Within r2SCAN + SOC, free holes in DyCu₄In (F4̄3m, no. 216) (remark: The undoped crystal's own electrons and holes change the coefficient by 10 μV/K or more up to 10²¹ per cm³ at 300 K, up to 10²¹ at 600 K and up to 10²¹ at 900 K, and the second set's often at heavier doping and lower temperature too. Those values hang on the overlap, and on giving electrons and holes the same relaxation time. r2SCAN can close a real gap. In the DFT code and without spin-orbit coupling, HSE06 gives these bands no gap) is found to have a thermoelectric power at 600 K and a carrier density of 1e+18 cm⁻³ of 13 uV/K, a thermoelectric power at 600 K and a carrier density of 1e+19 cm⁻³ of 16 uV/K, a thermoelectric power at 600 K and a carrier density of 1e+20 cm⁻³ of 38 uV/K and a thermoelectric power at 600 K and a carrier density of 1e+21 cm⁻³ of 96 uV/K.

Free holes in BaB₆ (barium hexaboride) (Pm3̄m, no. 221) was studied in r2SCAN + SOC (remark: The undoped crystal's own electrons and holes change the coefficient by 10 μV/K or more up to 10¹⁹ per cm³ at 300 K, up to 10²⁰ at 600 K and up to 10²⁰ at 900 K, and the second set's often at heavier doping and lower temperature too. Those values, of which some even have their sign reversed, hang on the gap, and on giving electrons and holes the same relaxation time. r2SCAN usually makes a gap too narrow. HSE06 gives these bands a gap of 0.40 eV), where its thermoelectric power at 600 K and a carrier density of 1e+18 cm⁻³ equals 2 uV/K, its thermoelectric power at 600 K and a carrier density of 1e+19 cm⁻³ equals 26 uV/K, its thermoelectric power at 600 K and a carrier density of 1e+20 cm⁻³ equals 152 uV/K and its thermoelectric power at 600 K and a carrier density of 1e+21 cm⁻³ equals 90 uV/K.

Free holes in UO₂(SeO₃) (uranyl selenite) (P2₁/m, no. 11) was studied in HSE06 + SOC, where its thermoelectric power at 600 K and a carrier density of 1e+18 cm⁻³ equals 732 uV/K, its thermoelectric power at 600 K and a carrier density of 1e+19 cm⁻³ equals 534 uV/K, its thermoelectric power at 600 K and a carrier density of 1e+20 cm⁻³ equals 337 uV/K and its thermoelectric power at 600 K and a carrier density of 1e+21 cm⁻³ equals 151 uV/K.

Free holes in LiSr₂Ge₃ (Fmmm, no. 69) was studied in HSE06 + SOC, where its thermoelectric power at 600 K and a carrier density of 1e+18 cm⁻³ equals -13 uV/K, its thermoelectric power at 600 K and a carrier density of 1e+19 cm⁻³ equals -13 uV/K, its thermoelectric power at 600 K and a carrier density of 1e+20 cm⁻³ equals -11 uV/K and its thermoelectric power at 600 K and a carrier density of 1e+21 cm⁻³ equals 7 uV/K.

Electrons in CsPbF3 (R3c) was studied in HSE06 + SOC, where its thermoelectric power at 600 K and a carrier density of 1e+18 cm⁻³ equals -540 uV/K, its thermoelectric power at 600 K and a carrier density of 1e+19 cm⁻³ equals -342 uV/K, its thermoelectric power at 600 K and a carrier density of 1e+20 cm⁻³ equals -153 uV/K and its thermoelectric power at 600 K and a carrier density of 1e+21 cm⁻³ equals -40 uV/K.

Within r2SCAN + SOC, mobile electrons in Mg₂WO₅ (Cmcm, no. 63) is found to have a thermoelectric power at 600 K and a carrier density of 1e+18 cm⁻³ of -651 uV/K, a thermoelectric power at 600 K and a carrier density of 1e+19 cm⁻³ of -454 uV/K, a thermoelectric power at 600 K and a carrier density of 1e+20 cm⁻³ of -260 uV/K and a thermoelectric power at 600 K and a carrier density of 1e+21 cm⁻³ of -102 uV/K.

Within r2SCAN + SOC, mobile electrons in In₃AsTeSe₂ (Cm, no. 8) (remark: The undoped crystal's own electrons and holes change the coefficient by 10 μV/K or more up to 10¹⁸ per cm³ at 900 K, and the second set's often at heavier doping and lower temperature too. Those values hang on the gap, and on giving electrons and holes the same relaxation time. r2SCAN usually makes a gap too narrow. HSE06 gives these bands a gap of 1.10 eV) is found to have a thermoelectric power at 600 K and a carrier density of 1e+18 cm⁻³ of -313 uV/K, a thermoelectric power at 600 K and a carrier density of 1e+19 cm⁻³ of -141 uV/K and a thermoelectric power at 600 K and a carrier density of 1e+20 cm⁻³ of -61 uV/K.

Free holes in CaMg₅Bi₄ (P3̄m1, no. 164) was studied in HSE06 + SOC, where its thermoelectric power at 600 K and a carrier density of 1e+18 cm⁻³ equals -72 uV/K, its thermoelectric power at 600 K and a carrier density of 1e+19 cm⁻³ equals -55 uV/K and its thermoelectric power at 600 K and a carrier density of 1e+20 cm⁻³ equals 69 uV/K.